Computed values

compound	space group	functional	result
PtAuZn2	I4/mmm	r2SCAN	electrons per atom (filled shells, Pt 5d) 9.3; band centre from the Fermi level (filled shells, Pt 5d) -3.65 eV; electrons per atom (filled shells, Au 5d) 9.7; band centre from the Fermi level (filled shells, Au 5d) -5.57 eV; electrons per atom (filled shells, Zn 3d) 10; band centre from the Fermi level (filled shells, Zn 3d) -7.93 eV
Ce2TlNa3Se6	C2/m	r2SCAN+rVV10	electrons per atom (filled shells, Se 4p) 4.7; band centre from the Fermi level (filled shells, Se 4p) -2.31 eV
Zn3Ag	Pmm2	r2SCAN	electrons per atom (filled shells, Ag 4d) 9.9; band centre from the Fermi level (filled shells, Ag 4d) -5.54 eV; electrons per atom (filled shells, Zn 3d) 10; band centre from the Fermi level (filled shells, Zn 3d) -7.87 eV
KOsONCl5	P21/m	r2SCAN+rVV10	electrons per atom (filled shells, N 2p) 2.6; band centre from the valence band top (filled shells, N 2p) -7.64 eV; electrons per atom (filled shells, Cl 3p) 5.4; band centre from the valence band top (filled shells, Cl 3p) -1.92 eV
PrCeN2	R-3m	r2SCAN	electrons per atom (filled shells, N 2p) 4.0; band centre from the Fermi level (filled shells, N 2p) -2.70 eV
VNi2Te2Se	P21/m	r2SCAN+rVV10	electrons per atom (filled shells, Te 5p) 4.3; band centre from the Fermi level (filled shells, Te 5p) -3.50 eV; electrons per atom (filled shells, Se 4p) 4.5; band centre from the Fermi level (filled shells, Se 4p) -3.80 eV
Bi3Sn3La8	C2	r2SCAN+rVV10	electrons per atom (filled shells, La 5d) 2.1; band centre from the Fermi level (filled shells, La 5d) -1.93 eV; electrons per atom (filled shells, La 4f) 0.1; band centre from the Fermi level (filled shells, La 4f) -1.48 eV; electrons per atom (filled shells, Sn 5s) 1.4; band centre from the Fermi level (filled shells, Sn 5s) -7.04 eV
Ag5Br4Cl2	C2/m	r2SCAN+rVV10	electrons per atom (filled shells, Ag 4d) 9.8; band centre from the Fermi level (filled shells, Ag 4d) -2.52 eV; electrons per atom (filled shells, Br 4p) 5.5; band centre from the Fermi level (filled shells, Br 4p) -2.49 eV; electrons per atom (filled shells, Cl 3p) 5.6; band centre from the Fermi level (filled shells, Cl 3p) -3.44 eV
bromine nitrate	P212121	r2SCAN+rVV10	electrons per atom (filled shells, N 2p) 1.8; band centre from the valence band top (filled shells, N 2p) -8.51 eV; electrons per atom (filled shells, Br 4p) 4.6; band centre from the valence band top (filled shells, Br 4p) -1.52 eV; electrons per atom (filled shells, O 2p) 4.3; band centre from the valence band top (filled shells, O 2p) -4.19 eV
Cu3Ba2Ge5	Ibam	r2SCAN	electrons per atom (filled shells, Ge 4p) 3.2; band centre from the Fermi level (filled shells, Ge 4p) -2.97 eV
CdPt2Ge	Pmmn	r2SCAN	electrons per atom (filled shells, Pt 5d) 9.1; band centre from the Fermi level (filled shells, Pt 5d) -3.62 eV; electrons per atom (filled shells, Cd 4d) 10; band centre from the Fermi level (filled shells, Cd 4d) -8.85 eV; electrons per atom (filled shells, Ge 4s) 1.5; band centre from the Fermi level (filled shells, Ge 4s) -9.29 eV
Sn2PtRh	P-3m1	r2SCAN	electrons per atom (filled shells, Rh 4d) 8.5; band centre from the Fermi level (filled shells, Rh 4d) -2.55 eV; electrons per atom (filled shells, Pt 5d) 9.0; band centre from the Fermi level (filled shells, Pt 5d) -3.72 eV; electrons per atom (filled shells, Sn 5s) 1.4; band centre from the Fermi level (filled shells, Sn 5s) -7.70 eV